* AlBNP (C2/m): r2SCAN+rVV10 mean distance from the Al site to its 2 nearest neighbours 1.876 Å
* Ca3La2Pt2 (#12): r²SCAN energy of formation -0.7 eV per atom
* MnFeNb4O12 (P21): r2SCAN+U electrons per atom (filled shells, Mn 3d) 5.1, band centre from the valence band top (filled shells, Mn 3d) -2.70 eV, electrons per atom (filled shells, Fe 3d) 6.1, band centre from the valence band top (filled shells, Fe 3d) -3.38 eV, electrons per atom (filled shells, Nb 4d) 2.5, band centre from the valence band top (filled shells, Nb 4d) -5.34 eV
* MgSc2O4 (#227), n-type carriers: r2SCAN with spin–orbit coupling Seebeck coefficient at 900 K (doping 1e+18 per cm³) -695 μV/K, Seebeck coefficient at 900 K (doping 1e+19 per cm³) -497 μV/K, Seebeck coefficient at 900 K (doping 1e+20 per cm³) -302 μV/K, Seebeck coefficient at 900 K (doping 1e+21 per cm³) -130 μV/K
* KCeSe2 (R-3m): r2SCAN+rVV10 mean Bader basin volume (K) 21.7 Å³, mean Bader basin volume (Ce) 21.6 Å³, mean Bader basin volume (Se) 40.6 Å³
* Zn2SeS (#160), S 2p3/2 level: HSE06 binding energy from the valence band top 160.78 eV
* Mg2Rh5PtB2 (#127): r²SCAN absorption of a small sphere in water (400 to 700 nm) 16 μm²/μm³, absorption of a small sphere in water (700 to 1350 nm) 4.1 μm²/μm³
* Zr4ON(101) surface (#109), Zr termination above Zr2N, Zr and N: r²SCAN work function 4.1 eV
* Ca3IrGe3 (#63): r²SCAN calculated band gap with spin-orbit coupling 0.00 eV
* Mg2SnI6 (C2/m): r2SCAN+rVV10 electron mass within layers 0.80 m_e, electron density of states mass 1.5 m_e, effective density of conduction states at 300 K 4.5e+19 per cm³, distance to the next conduction band 0.03 eV, hole mass 1.1 m_e, hole mass within layers 1.2 m_e
* Ti2MoSi6 (#21): r²SCAN plasma frequency 3.65 eV, rms Fermi velocity 5.10 ×10⁵ m/s, resistivity times mean free path 21.5 ×10⁻¹⁶ Ω m², lowest plasma frequency 3.49 eV, highest plasma frequency 3.86 eV, resistivity times mean free path along best axis 19.8 ×10⁻¹⁶ Ω m²
* Cu7Sn6Bi2 (#164): r²SCAN shear modulus 27 GPa, Young's modulus 73 GPa